Formula & Theory & Remark & Result \\
\hline
hexagonal LiPd(0001) grown on monoclinic Mg3P2O8(011) & r²SCAN+rVV10 & this method failed a lab check: work of separation & ideal work of separation (W_sep) 0.69 J/m2 \\
cubic potassium hexafluorosilicate (111) grown on monoclinic indium germanate (110) & r²SCAN+rVV10 & - & ideal work of separation (W_sep) 0.383 J/m2; shortest distance across the interface 2.51 Å; interfacial dipole -1.47 eV \\
I4/mcm AgAuF4(110) on Fm-3m CeO2(110) & r²SCAN+rVV10 & - & ideal work of separation (W_sep) 1.05 J/m2; shortest distance across the interface 2.20 Å; interfacial dipole 1.39 eV \\
hexagonal manganese antimonide (10-10) grown on hexagonal Hf5Al3N(10-10) & r²SCAN+rVV10 & - & ideal work of separation (W_sep) 2.33 J/m2; shortest distance across the interface 2.65 Å; contact potential difference -0.01 eV \\
fluorite thorium dioxide (111) grown on PbFCl-type lanthanum fluorosulfide (001) & r²SCAN+rVV10 & - & ideal work of separation (W_sep) 0.56 J/m2; shortest distance across the interface 2.27 Å; interfacial dipole -1.11 eV \\
rock-salt sodium iodide (110) grown on tetragonal copper indium diselenide (101) & r²SCAN+rVV10 & - & ideal work of separation (W_sep) 0.449 J/m2; shortest distance across the interface 2.72 Å; interfacial dipole -1.08 eV \\
cubic ScPt3(100) grown on rock-salt potassium fluoride (100) & r²SCAN+rVV10 & this method failed a lab check: work of separation & ideal work of separation (W_sep) 0.528 J/m2 \\
Cmcm ZrSi(010) on I-4 Cu2ZnSnSe4(100) & r²SCAN+rVV10 & this method failed a lab check: work of separation & ideal work of separation (W_sep) 1.37 J/m2 \\
tetragonal barium orthostannate (001) grown on zircon-type calcium chromate (101) & r²SCAN+rVV10 & - & ideal work of separation (W_sep) 0.661 J/m2; shortest distance across the interface 2.26 Å; interfacial dipole -0.591 eV \\
hexagonal tantalum disilicide (10-11) grown on tetragonal pentatantalum trisilicide (110) & r²SCAN+rVV10 & - & ideal work of separation (W_sep) 4.26 J/m2; shortest distance across the interface 2.41 Å; contact potential difference 0.75 eV \\
wurtz-stannite Cu2HgSiSe4(110) grown on triclinic HZO(101) [baddeleyite (-101)] & r²SCAN+rVV10 & - & ideal work of separation (W_sep) 0.55 J/m2; shortest distance across the interface 1.95 Å; interfacial dipole -0.06 eV \\
tetragonal NaMgAs(101) grown on tetragonal Sm2O2Te(101) & r²SCAN+rVV10 & - & ideal work of separation (W_sep) 1.00 J/m2; shortest distance across the interface 1.91 Å; interfacial dipole 0.510 eV \\
cubic potassium bromide (100) grown on pyroxene-type BiGaO3(100) & r²SCAN+rVV10 & - & ideal work of separation (W_sep) 0.420 J/m2; shortest distance across the interface 2.58 Å; interfacial dipole -0.0283 eV \\
monoclinic zirconium tritelluride (001) grown on hexagonal lanthanum(0001) & r²SCAN+rVV10 & - & ideal work of separation (W_sep) 2.09 J/m2; shortest distance across the interface 3.22 Å; contact potential difference 1.43 eV \\
Pmn21 Ag3AsS4(010) on P-3m1 ZrS2(0001) & r²SCAN+rVV10 & - & ideal work of separation (W_sep) 0.25 J/m2; shortest distance across the interface 2.90 Å; interfacial dipole 0.30 eV \\
interface between titanium aluminide (101) and dititanium nitride (111) & r²SCAN+rVV10 & - & separation work 3.14 J/m2; work of adhesion Wad (at most 2γ_metal) 3.14 J/m2; wetting angle 57.8 deg; equilibrium interface separation deq 2.25 Å \\